First-principles data

Calculations on tetragonal TiTaW$_{2}$Mo$_{4}$ [P4/mmm] with EAM (force field) yield a volume of the unit cell of 129.9 Å³, a number of atoms in the cell of 8 and a volume per atom of 16.23 Å³.